Calculated properties

NbAg3S4 (space group Pmn21) by r2SCAN shifted to the HSE06 gap => theoretical excess of the optical onset over the energy gap 0.39 eV, direct absorption edge (α = 10 μm⁻¹) 2.53 eV, α at 589 nm (direct transitions only) 0.00 per μm, maximum theoretical PV efficiency for a 0.5-micrometer-thick absorber (direct absorption only) 11.7 %
TiCr2Ag2Se6 (space group P-31m) by r2SCAN shifted to the HSE06 gap => theoretical excess of the optical onset over the energy gap 0.33 eV, direct absorption edge (α = 10 μm⁻¹) 1.45 eV, α at 589 nm (direct transitions only) 38 per μm, maximum theoretical PV efficiency for a 0.5-micrometer-thick absorber (direct absorption only) 22.9 %
Mg4As2O (space group I4/mmm) by r2SCAN shifted to the HSE06 gap => theoretical excess of the optical onset over the energy gap 0.94 eV, direct absorption edge (α = 10 μm⁻¹) 3.08 eV, α at 589 nm (direct transitions only) 0.00 per μm, maximum theoretical PV efficiency for a 0.5-micrometer-thick absorber (direct absorption only) 6.6 %
PuPtZnO6 (space group P-31c) by r2SCAN shifted to the HSE06 gap => theoretical excess of the optical onset over the energy gap 0.13 eV, direct absorption edge (α = 10 μm⁻¹) 2.26 eV, α at 589 nm (direct transitions only) 0.00 per μm, maximum theoretical PV efficiency for a 0.5-micrometer-thick absorber (direct absorption only) 15.4 %
Mn4FrO8 (space group C2/m) by r2SCAN+U shifted to the HSE06 gap => theoretical excess of the optical onset over the energy gap 0.90 eV, direct absorption edge (α = 10 μm⁻¹) 2.99 eV, α at 589 nm (direct transitions only) 0.098 per μm, maximum theoretical PV efficiency for a 0.5-micrometer-thick absorber (direct absorption only) 10.0 %
ordered K2Cd0.5Zn0.5Ge (space group C2/m) by r2SCAN shifted to the HSE06 gap => theoretical excess of the optical onset over the energy gap 0.41 eV, direct absorption edge (α = 10 μm⁻¹) 1.83 eV, α at 589 nm (direct transitions only) 35 per μm, maximum theoretical PV efficiency for a 0.5-micrometer-thick absorber (direct absorption only) 11.9 %
Zn2Ca2LiP3 (space group P63/mmc) by r2SCAN shifted to the HSE06 gap => theoretical excess of the optical onset over the energy gap 0.90 eV, direct absorption edge (α = 10 μm⁻¹) 3.00 eV, α at 589 nm (direct transitions only) 0.53 per μm, maximum theoretical PV efficiency for a 0.5-micrometer-thick absorber (direct absorption only) 12.3 %
YCrS3 (space group Pnma) by r2SCAN shifted to the HSE06 gap => theoretical excess of the optical onset over the energy gap 0.17 eV, direct absorption edge (α = 10 μm⁻¹) 1.70 eV, α at 589 nm (direct transitions only) 11 per μm, maximum theoretical PV efficiency for a 0.5-micrometer-thick absorber (direct absorption only) 28.5 %
Y3TeI7 (space group P3m1) by r2SCAN shifted to the HSE06 gap+SOC => theoretical excess of the optical onset over the energy gap 0.12 eV, direct absorption edge (α = 10 μm⁻¹) 3.22 eV, α at 589 nm (direct transitions only) 0.00 per μm, maximum theoretical PV efficiency for a 0.5-micrometer-thick absorber (direct absorption only) 6.8 %
AuLaOTe (space group P4/nmm) by r2SCAN shifted to the HSE06 gap => theoretical excess of the optical onset over the energy gap 0.08 eV, direct absorption edge (α = 10 μm⁻¹) 2.46 eV, α at 589 nm (direct transitions only) 3.0 per μm, maximum theoretical PV efficiency for a 0.5-micrometer-thick absorber (direct absorption only) 26.4 %
PdRb2Br2Cl2 (space group Cmmm) by r2SCAN+rVV10 shifted to the HSE06 gap => theoretical excess of the optical onset over the energy gap 1.03 eV, direct absorption edge (α = 10 μm⁻¹) 4.30 eV, α at 589 nm (direct transitions only) 0.00 per μm, maximum theoretical PV efficiency for a 0.5-micrometer-thick absorber (direct absorption only) 0.8 %
Cr2KRb3Cl9 (space group P-3m1) by r2SCAN+U+rVV10 shifted to the HSE06 gap => theoretical excess of the optical onset over the energy gap 0.01 eV, direct absorption edge (α = 10 μm⁻¹) 0.69 eV, α at 589 nm (direct transitions only) 0.85 per μm, maximum theoretical PV efficiency for a 0.5-micrometer-thick absorber (direct absorption only) 14.4 %